Calculated properties

According to optB88-vdW, triclinic C<sub>3</sub>H<sub>3</sub>N<sub>7</sub>S<sub>3</sub> [P-1] (remark: doubtful: it includes the strain energy of another functional's geometry) has a ΔE<sub>f</sub> of 0.24 eV per atom.

At the r2SCAN+rVV10 level, Au2RuF8 [P-1, no. 2] (remark: has imaginary modes; without LO-TO splitting) shows a highest optical phonon frequency at Γ of 656 cm-1.

At the r²SCAN level, tetragonal Sc<sub>5</sub>TiZn<sub>4</sub> [P4/mmm] (remark: metallic, and in good metals electrons carry most of the heat) shows a B/G of 1.70, a longitudinal acoustic velocity of 5.52 km/s, a transverse sound velocity of 3.17 km/s, a mean sound velocity v<sub>m</sub> of 3.52 km/s, a Debye temperature (Θ<sub>D</sub>) of 392 K and a minimum lattice thermal conductivity of 0.92 W m⁻¹ K⁻¹.

According to r2SCAN+rVV10, monoclinic AgTa<sub>2</sub>Te<sub>4</sub> [Pm] has an unscreened Drude plasma energy of 1.99 eV, a minimum unscreened plasma energy over polarizations of 1.47 eV, a lowest bulk plasmon energy of 17.84 eV, a solar absorptance of an opaque sample of 61 %, a VLT (10 nm film) of 43 % and a hyperbolic bandwidth of 0.00 eV.

According to r²SCAN, tetragonal Ti<sub>3</sub>Ni<sub>4</sub>Bi<sub>2</sub>Sb<sub>2</sub> [I-42m] (at a temperature of 600 K) has a frequency at 50% cumulative lattice thermal conductivity of 45 cm-1 and a frequency at 90% cumulative lattice thermal conductivity of 103 cm-1.

At the r2SCAN+rVV10 with HSE06 band edges level, Sb on Ge's site in Cu2CdGeTe3S [Cm] shows a FWHM at 300 K of the luminescence from hole capture by a centre of charge 0 of 0.19 eV.

According to r2SCAN+U, Ba3Sn2MoO9 [C2/m] has an energy above the convex hull of 17 meV/atom, a density of 7.04 g/cc and a formation enthalpy with spin-orbit coupling of -2.561 eV per atom.

At the r²SCAN level, tetragonal Mo<sub>4</sub>CrGe<sub>3</sub> [I4/mcm] shows a theoretical bandgap of 0.00 eV.

At the r²SCAN level, tetragonal Fe<sub>5</sub>Ni<sub>2</sub>Pt [I4/mmm] shows an elastic constant C<sub>11</sub> of 219 GPa, an elastic constant C<sub>12</sub> of 213 GPa, an elastic constant C<sub>13</sub> of 147 GPa, an elastic constant C<sub>33</sub> of 268 GPa, an elastic constant C<sub>44</sub> of 61.9 GPa and an elastic constant C<sub>66</sub> of 118 GPa.

According to r2SCAN+rVV10, rhombohedral Tl<sub>4</sub>Ce<sub>3</sub>PuSe<sub>8</sub> [R-3m] has a ΔE<sub>f</sub> of -1.52 eV per atom.

At the r²SCAN level, the (001) facet of orthorhombic Ba<sub>2</sub>Pt<sub>2</sub>Ag [Immm] (terminated by Ba over Pt<sub>2</sub>Ag) shows an E<sub>vac</sub> − E<sub>F</sub> of 1.90 eV.

At the r²SCAN level, tetragonal Ti<sub>2</sub>Mn<sub>2</sub>H [P4/mmm] shows a mean atomic volume of 12.7 A^3/atom.

According to r²SCAN, orthorhombic In<sub>3</sub>Ga<sub>9</sub>Al<sub>2</sub> [Immm] has a lightness (L*) of 95, a CIELAB a* (+ red, − green) of 0.00, a b* (CIELAB color) of 0.00 and a metric chroma C*<sub>ab</sub> of 0.00.

At the r²SCAN level, trigonal Na<sub>2</sub>ThSb<sub>2</sub> [P-3m1] shows a mean atomic volume of 31.7 A^3/atom.

According to r2SCAN+SOC, the (100) facet of tetragonal MgLaSn [I4/mmm] (9.1 Å thick film) has a N(E) within ~0.2 eV of E<sub>F</sub> of 0.664 states/eV per atom.

At the r2SCAN+rVV10 level, triclinic PdSBrCl [P-1] shows a mean atomic volume of 23.5 A^3/atom.

At the r²SCAN level, cubic HfTiMnRh [F-43m] shows a mean atomic volume of 15.1 A^3/atom.

According to r2SCAN shifted to the HSE06 gap, orthorhombic NaCuPuS<sub>3</sub> [Cmcm] has a theoretical absorption threshold measured from the band-gap energy of 0.36 eV, a direct-transition absorption onset at α = 10 × 10⁴ cm⁻¹ of 1.68 eV, an α<sub>dir</sub>(589 nm) of 34 per μm and an ideal PCE at 0.5 μm absorber thickness (direct transitions only) of 22.5 %.

At the MS-PBEl level, cubic V<sub>6</sub>SnSi [Pm-3] shows a mean atomic volume of 14.0 A^3/atom.

According to HSE12, the (10-10) facet of trigonal MgPb<sub>2</sub>Se<sub>3</sub> [P-3m1] (3.6 Å thick film) has a theoretical min. direct gap of 1.812 eV.

According to r2SCAN+rVV10, orthorhombic Ba<sub>5</sub>In<sub>4</sub>Te<sub>4</sub>S<sub>7</sub> [Imm2] (at a temperature of 600 K) has a lattice thermal conductivity κ<sub>L</sub> of 0.70 W m⁻¹ K⁻¹, a lattice thermal conductivity κ<sub>pure</sub> of isotopically pure material of 0.70 W m⁻¹ K⁻¹, a lattice thermal conductivity including grain-boundary scattering (100 nm grains) of 0.62 W m⁻¹ K⁻¹, a lattice heat diffusivity of 0.54 mm²/s, a volumetric specific heat at constant volume of 1.29 MJ/(m³ K) and a mode-heat-capacity-weighted average anharmonic linewidth as a percentage of frequency of 4.7.

At the HSE level, the (0001) facet of rhombohedral Ni<sub>3</sub>Ge<sub>2</sub> [R-3m] (18.3 Å thick film) (remark: doubtful: it includes the strain energy of another functional's geometry) shows a surface energy σ of 1.45 J m-2.

According to r2SCAN with HSE06 band edges, a Mg-on-Al substitution in trigonal YAlTeO<sub>6</sub> [P-31c] (remark: further charges may be stable) has a (0/-) charge transition level above the VBM of 1.39 eV and a (0/-) charge transition level below the CBM of 4.25 eV.

According to r²SCAN, Ta4IrC2 [Cmcm] has an interband part of Im ε(ω) at a photon energy of 0.5 eV of 82, an interband part of Im ε(ω) at a photon energy of 0.75 eV of 57, an interband part of Im ε(ω) at a photon energy of 1 eV of 41, an interband part of Im ε(ω) at a photon energy of 1.25 eV of 28, an interband part of Im ε(ω) at a photon energy of 1.5 eV of 25 and an interband part of Im ε(ω) at a photon energy of 2 eV of 21.